r²SCAN+rVV10 predicts that the (30-34) surface of La3MgBi5 (P63/mcm) has a surface energy of 0.75 J/m2. r2SCAN predicts that the (10-11) surface plane of Sc2(CN2)3 (R-3c) (outermost layer CN2, subsurface N) has a surface energy of 0.79 J/m2. r²SCAN+rVV10 gives the (121) surface plane of olivine-type Ca2SnS4 (outermost layer S, subsurface 2 S) a surface energy of 0.65 J/m2. r²SCAN+rVV10 gives the (010) surface plane of Sr2ScGaTe5 (Cmc21) (outermost layer half a plane of Te, subsurface Te) a surface energy of 0.46 J/m2. r2SCAN gives the (100) surface of Ca2BeSi2O7 (P-421m) (ending in CaO over SiO) a surface energy of 1.50 J/m2. PBEsol predicts that the (010) surface plane of Sn2GeTa4O13 (P1) has a surface energy of 0.91 J/m2. r2SCAN predicts that the (2-1-13) surface of Mo3Te3I (R-3) has a surface energy of 0.26 J/m2. r2SCAN predicts that the (10-2) surface plane of Al3SiP2ON7 (Pm) (remark: may be polar) has a surface energy of 2.21 J/m2. PET-OMAD-S (machine-learned potential) predicts that the (100) surface plane of ZrNb2C2 (Immm) (6.4 Å thick film) has a surface energy of 3.26 J/m2. r2SCAN gives the (001) surface plane of FeGa4Al (I4/mcm) (outermost layer half a plane of Al, subsurface 2 Ga) a surface energy of 1.14 J/m2. WC predicts that the (10-10) surface of Cd2ZnSe3 (P31m) (6.3 Å film) (remark: doubtful: it includes the strain energy of another functional's geometry) has a surface energy of 0.39 J/m2. r2SCAN predicts that the (11-20) surface plane of KZn4P3 (R-3m) (6.0 Å thick film) has a surface energy of 0.61 J/m2. r2SCAN gives the (001) surface plane of YPdSn (Pnma) (outermost layer PdSn, subsurface Y) a surface energy of 1.45 J/m2. r2SCAN gives the (11-1) surface of BaCaCuO3 (C2/m) (ending in Ba over O) a surface energy of 0.81 J/m2. r²SCAN+rVV10 gives the (101) surface plane of HfAl2Ge (I4/mmm) a surface energy of 1.56 J/m2. r2SCAN predicts that the (100) surface plane of KTlZrF8 (C2/c) has a surface energy of 0.37 J/m2. MACE-MPA-0 (machine-learned potential) predicts that the (110) surface of Fe2CoPtNi2 (P4mm) (3.6 Å film) has a surface energy of 2.03 J/m2. r2SCAN gives the (10-11) surface plane of YMg3As3 (R-3) a surface energy of 0.78 J/m2. r2SCAN predicts that the (112) surface plane of RbMnTe2 (I-4m2) has a surface energy of 0.10 J/m2. HSE06 predicts that the (100) surface of HgTlCl (P4/nmm) (10.9 Å film) (remark: doubtful: it includes the strain energy of another functional's geometry) has a surface energy of 0.11 J/m2. r2SCAN predicts that the (010) surface of Cd2OS (Cm) (ending in Cd2OS over Cd2OS) has a surface energy of 0.54 J/m2. r2SCAN gives the (101) surface of LiZn2GaSe4 (I-42m) a surface energy of 0.51 J/m2. HSE06 predicts that the (11-20) surface plane of Rh2CoAl (P3m1) (6.7 Å thick film) (remark: doubtful: it includes the strain energy of another functional's geometry) has a surface energy of 1.94 J/m2. r2SCAN predicts that the (10-10) surface plane of LaRhIn (P-62m) has a surface energy of 1.06 J/m2. r2SCAN predicts that the (001) surface plane of Ba2MoO4 (I4/mmm) (13.5 Å thick film) has a surface energy of 0.50 J/m2. r2SCAN gives the (21-30) surface of w-BN (P63mc) a surface energy of 2.34 J/m2. r²SCAN+rVV10 predicts that the (013) surface plane of Cs2AgNbS4 (Fddd) has a surface energy of 0.27 J/m2. r²SCAN+rVV10 gives the (0001) surface plane of Ge2Se3 (R-3m) a surface energy of 0.18 J/m2. r2SCAN gives the (11-20) surface plane of In5NP2Sb2 (R3m) (4.2 Å thick film) a surface energy of 0.28 J/m2. r2SCAN predicts that the (121) surface plane of NbReSi (Ima2) has a surface energy of 2.60 J/m2. r2SCAN predicts that the (31-1) surface plane of Sr2PtIrO6 (C2/m) (outermost layer O, subsurface O, O and Sr) has a surface energy of 0.95 J/m2. r2SCAN predicts that the (110) surface of PtHg2 (P4/mmm) (ending in half a plane of Hg over Pt) has a surface energy of 0.81 J/m2.